Within r²SCAN+rVV10, KAgAuBr6 in P1 is found to have an effective electron mass at 20° to the b* axis of 3.7 m_e, an effective mass mn* for electrons 12° away from [10−1] of 6.2 m_e and an effective mass mn* for electrons 14° away from [1−11] of 27 m_e.

Within r²SCAN+U, SnVSbO6 in P-31c, No. 163 is found to have a mn* parallel to the (001) plane of 0.33 m_e and an electron effective mass along c of 0.37 m_e.

Within r²SCAN, Ba3Zr2TiO9 in P-3m1, No. 164 is found to have a mn* parallel to the (001) plane of 0.80 m_e and an electron effective mass along c of 0.82 m_e.

LiCaPuO5 in C2/c, No. 15 was studied in r²SCAN, where its effective mass mn* for electrons 2° away from [101] equals 2.4 m_e, its effective mass mn* for electrons 7° away from [10−1] equals 25 m_e and its electron mass parallel to the b-axis equals 25 m_e.

Within r²SCAN+U, NiScGaO4 in Imma, No. 74 is found to have an electron effective mass along [100] of 0.42 m_e, an electron mass parallel to the b-axis of 0.48 m_e and an electron effective mass along c of 0.55 m_e.

Within r²SCAN, BiOsSe in P21/c is found to have an electron mass parallel to the b-axis of 0.31 m_e, an effective mass mn* for electrons 12° away from [10−1] of 0.59 m_e and an effective mass mn* for electrons 12° away from [101] of 2.0 m_e.

Li2BaSnS4 in I-42m, No. 121 was studied in r²SCAN, where its mn* parallel to the (001) plane equals 0.67 m_e and its electron effective mass along c equals 0.57 m_e.

GaAsO3 in R3m, No. 160 was studied in r²SCAN, where its mn* parallel to the (001) plane equals 0.37 m_e and its electron effective mass along c equals 0.40 m_e.

KTi2Br6 in C2/m, No. 12 was studied in r²SCAN+U+rVV10, where its electron mass parallel to the b-axis equals 2.6 m_e and its electron effective mass along [100] equals 2.9 m_e.

Within r²SCAN, KTl3Mo2O8 in P-3m1 is found to have a mn* parallel to the (001) plane of 1.6 m_e and an electron effective mass along c of 1.8 m_e.

Within r²SCAN, scheelite-type SrZnF4 is found to have a mn* parallel to the (001) plane of 0.57 m_e and an electron effective mass along c of 0.58 m_e.

Within r²SCAN+U, PbCrNbO6 in P-31c is found to have a mn* parallel to the (001) plane of 1.6 m_e and an electron effective mass along c of 1.5 m_e.

Within r²SCAN+rVV10, KRhTe2 in P-3m1, No. 164 is found to have a mn* parallel to the (001) plane of 0.27 m_e and an electron effective mass along c of 0.48 m_e.

MgGaBO4 in Cmcm, No. 63 was studied in r²SCAN, where its electron effective mass along c equals 0.30 m_e, its electron mass parallel to the b-axis equals 0.49 m_e and its electron effective mass along [100] equals 0.52 m_e.

AcSiBO5 in P3121, No. 152 was studied in r²SCAN, where its mn* parallel to the (001) plane equals 0.45 m_e and its electron effective mass along c equals 0.43 m_e.

KCdZnBr5 in C2/c was studied in r²SCAN+rVV10, where its effective mass of electrons at an angle of 15° to the crystallographic c axis equals 0.36 m_e, its electron mass parallel to the b-axis equals 0.38 m_e and its electron effective mass at 15° from the normal to the bc plane equals 0.43 m_e.